Calculated properties

Q: What does PBE+D3(BJ) give for a neutral Bi interstitial in Bi4O4Cl3Br [Amm2] (24-atom cell)?
A: The total spin magnetic moment of the cell is 1 μB and the highest spin moment of any atom is 0.428 μB.

Task: estimate the PW91 result for Sb substituting for Sn in Co3InSnS2 [R-3m] (1 in 4).
Answer: total spin magnetic moment of the cell 1 μB and highest spin moment of any atom 0.109 μB

Task: estimate the DFT-PBEsol result for a neutral Si monovacancy (site 1 of 2) in ordered Ge₀.₅Si₀.₅O₂ [Pmmm] (supercell size: 36 atoms) (remark: doubtful: the moment doesn't fit the electron count, so bands are partly filled on this k-mesh).
Answer: total spin magnetic moment of the cell 3.82 μB and highest spin moment of any atom 0.415 μB

Q: What does DFT-PBEsol give for a Pb dopant on an Al site in ordered In₀.₅Al₀.₅N [R3m] (1 in every 7 substituted) (remark: doubtful)?
A: The total spin magnetic moment of the cell is 0.926 μB.